PBEsol gives HgCd<sub>2</sub>S<sub>2</sub>Te (#119) a bulk modulus B of 53 GPa. r2SCAN+rVV10 predicts that C<sub>15</sub>H<sub>11</sub>CrNO<sub>3</sub> (#2) has an effective mass of electrons at an angle of 6° to [1−10] of 5.9 m_e, an effective mass of electrons at an angle of 15° to [111] of 14 m_e and an electron effective mass at 11° from the c axis of 29 m_e. r2SCAN+rVV10 with HSE06 band edges predicts that an Er substitutional on Ca in Ca<sub>6</sub>Sb<sub>2</sub>AsP (#14) (lattice site 4e (0.37, 0.05, 0.25), growth environment where the defect forms most readily) has a defect formation enthalpy with the Fermi energy at midgap of 0.85 eV. As measured, BaNiF4 (Cmc21) has an ordered moment of 1.96 μB (orthorhombic, for Ni, 4.2 K). r2SCAN+rVV10 gives barium nickel tetrafluoride (#36) a spin moment of nickel of 1.68 Bohr magnetons. r2SCAN+rVV10 gives RbHBrF (#8) a formation energy relative to the convex hull of 1 meV atom⁻¹, an atomisation energy per atom of 3.22 eV/atom and a ρ<sub>calc</sub> of 3.36 g cm⁻³. r2SCAN predicts that Mg2NbRh4In (P4/mmm) has a nearest-neighbour bond length d(Mg–Rh) of 2.68 Å, a nearest-neighbour bond length d(Nb–Rh) of 2.68 Å and a nearest-neighbour bond length d(Rh–In) of 2.75 Å. r2SCAN predicts that IrMn<sub>3</sub> (#223) (remark: not the ground state) has a volume per atom of 15 Å^3/atom. r2SCAN gives MoNb<sub>3</sub>Ti (#8) a volume per atom of 17 Å^3/atom. r2SCAN gives Ni<sub>2</sub>Se<sub>3</sub> (#167) a mean Bader atomic volume of nickel of 10.8 Å3 and a mean Bader atomic volume of selenium of 21.7 Å3. r2SCAN gives MoTa<sub>2</sub>O<sub>6</sub> (#12) a nearest-neighbour bond length d(Ta–O) of 1.97 Å and a nearest-neighbour bond length d(Mo–O) of 2.05 Å. r2SCAN predicts that Pd<sub>2</sub>Mg<sub>2</sub>CaAs<sub>2</sub> (#166) has an absolute value of eQV_zz/h at the magnesium nucleus of 4.55 MHz, a highest ν<sub>NQR</sub>(Mg) of 1.37 MHz, an electric field gradient V<sub>zz</sub> at As of -1.76 ×10²¹ V/m², an arsenic electric field gradient (EFG) asymmetry parameter of 0.00, an absolute value of eQV_zz/h at the arsenic nucleus of 13.2 MHz and a highest ν<sub>NQR</sub>(As) of 6.62 MHz. r2SCAN+U predicts that La2Fe2O7 (Fd-3m) has a volume per atom of 13 Å^3/atom. r2SCAN gives BaSrLa4O8 (Pmc21) a m<sub>e</sub>* (DOS) of 1.1 m_e, a N<sub>c</sub> at 300 K of 2.8e+19 cm^-3, an energy offset of the second conduction band from the first of 0.23 eV, an effective hole mass of 6.2 m_e, a valence-band density-of-states effective mass of 7.2 m_e and an effective density of states in the valence band at 300 K of 4.9e+20 cm^-3. r2SCAN+U predicts that SrBiPuO6 (P-31c) has a mean Bader atomic volume of strontium of 18.3 Å3, a mean Bader atomic volume of bismuth of 18.8 Å3, a mean Bader atomic volume of plutonium of 13.2 Å3 and a mean Bader atomic volume of oxygen of 16.4 Å3. r2SCAN predicts that RuAsP (#31) has a m<sub>e</sub>* (DOS) of 1.4 m_e, a N<sub>c</sub> at 300 K of 4.1e+19 cm^-3, an energy offset of the second conduction band from the first of 0.27 eV, an effective hole mass of 0.38 m_e, a valence-band density-of-states effective mass of 1.0 m_e and an effective density of states in the valence band at 300 K of 2.5e+19 cm^-3. r2SCAN+rVV10 gives Ag(111) deposited on α-W(111) a work of separation of 2.80 J m-2, a shortest interatomic distance across the interface of 2.66 Å and a contact potential difference Φ(film) − Φ(substrate) of 0.193 eV. r2SCAN+rVV10 with HSE06 band edges gives the Ir(001)–rhombohedral perovskite-type LaAlO<sub>3</sub>(11−20) interface an n-type Schottky barrier of 2.01 eV. r2SCAN predicts that Ba3SrZn (P21/m) has an atomisation energy per atom of 1.94 eV/atom and a ρ<sub>calc</sub> of 3.61 g cm⁻³. rVV10 gives Pt<sub>2</sub>HfS<sub>3</sub>Se<sub>3</sub> (#156) a lowest zone-centre optic mode frequency (negative when imaginary) of 23.71 1/cm. r2SCAN gives Sn<sub>6</sub>Fe<sub>4</sub>Ca (#42) an electric field gradient V<sub>zz</sub> at Ca of 1.70 ×10²¹ V/m², a calcium electric field gradient (EFG) asymmetry parameter of 0.18, an absolute value of eQV_zz/h at the calcium nucleus of 1.67 MHz and a highest ν<sub>NQR</sub>(Ca) of 0.357 MHz. r2SCAN predicts that Ni<sub>2</sub>PaCaP<sub>2</sub> (#164) has a Drude plasma frequency of 1.94 eV, a square root of the mean-square Fermi velocity of 2.07 ×10⁵ m/s, a bulk resistivity × electron mean free path of 28.6 ×10⁻¹⁶ Ω m², an ω<sub>p</sub>,min of 1.09 eV, a max. plasma freq. of 2.25 eV and a best-axis ρλ of 21.4 ×10⁻¹⁶ Ω m². r2SCAN+rVV10 predicts that SnGeSe<sub>3</sub> (#162) has a density of states at the Fermi energy including spin-orbit interaction of 0.44 per eV per atom. PBEsol gives Mg3Zn2S3Se2 (R3m) (-1.5% uniaxial strain along [1-100]) a theoretical direct gap E<sub>g</sub>,dir of 1.905 eV. r2SCAN gives RuSnAcO<sub>6</sub> (#163) a mean Bader atomic volume of actinium of 22.8 Å3, a mean Bader atomic volume of tin of 10.1 Å3, a mean Bader atomic volume of ruthenium of 9.9 Å3 and a mean Bader atomic volume of oxygen of 14.8 Å3.